Crystal, Space group, Method, Result
Np3Tl4KO12, I4/mmm, r²SCAN+U, nearest neighbours (Np–O) 1.84 Å; nearest neighbours (K–O) 2.54 Å; nearest neighbours (Tl–O) 3.10 Å
AgGdPbTe3, P2_1/m, r²SCAN+rVV10, nearest neighbours (Ag–Te) 2.82 Å; nearest neighbours (Gd–Te) 3.07 Å; nearest neighbours (Pb–Te) 3.29 Å
AgBF5, P4/n, DFT (r2SCAN), nearest neighbours (B–F) 1.40 Å; nearest neighbours (Ag–F) 2.02 Å
Zn4Pt2Ir, Cmmm, DFT (r2SCAN), nearest neighbours (Ir–Zn) 2.58 Å; nearest neighbours (Pt–Zn) 2.58 Å
Mn5ON4, Immm, DFT (r2SCAN), nearest neighbours (Mn–N) 2.07 Å; nearest neighbours (Mn–O) 2.13 Å
InLa3Te6, Cmc2_1, r²SCAN+rVV10, nearest neighbours (In–Te) 2.77 Å; nearest neighbours (La–Te) 3.15 Å
LiTaO3, P4/mbm, DFT (r2SCAN), nearest neighbours (Ta–O) 1.96 Å; nearest neighbours (Li–O) 2.38 Å
Ni14NbSc, P4/mmm, DFT (r2SCAN), nearest neighbours (Ni–Ni) 2.45 Å; nearest neighbours (Nb–Ni) 2.53 Å; nearest neighbours (Sc–Ni) 2.53 Å
AuFeSr2O6, C2/m, r²SCAN+U, nearest neighbours (Fe–O) 1.97 Å; nearest neighbours (Au–O) 2.01 Å; nearest neighbours (Sr–O) 2.50 Å
BaZnNiF7, P21/c, r²SCAN+U, nearest neighbours (Ni–F) 1.77 Å; nearest neighbours (Zn–F) 1.91 Å; nearest neighbours (Ba–F) 2.62 Å
Ni2NdGe2, I4/mmm, DFT (r2SCAN), nearest neighbours (Ni–Ge) 2.36 Å; nearest neighbours (Nd–Ge) 3.19 Å
BaNiGe3, I4mm, DFT (r2SCAN), nearest neighbours (Ni–Ge) 2.44 Å; nearest neighbours (Ba–Ge) 3.30 Å
Nb6SrK2F18, R-3, DFT (r2SCAN), nearest neighbours (Nb–F) 2.09 Å; nearest neighbours (Sr–F) 2.42 Å; nearest neighbours (K–F) 2.80 Å
Au3Ba3O, C2/m, DFT (r2SCAN), nearest neighbours (Ba–O) 2.46 Å; nearest neighbours (Au–Au) 2.86 Å; nearest neighbours (Ba–Au) 3.35 Å
Ti4Zn2In5, P2/m, DFT (r2SCAN), nearest neighbours (Zn–Zn) 2.50 Å; nearest neighbours (Ti–Zn) 2.72 Å; nearest neighbours (Zn–In) 2.76 Å; nearest neighbours (In–In) 2.94 Å
RhPdRbF6, Imma, DFT (r2SCAN), nearest neighbours (Rh–F) 1.97 Å; nearest neighbours (Pd–F) 2.14 Å; nearest neighbours (Rb–F) 2.92 Å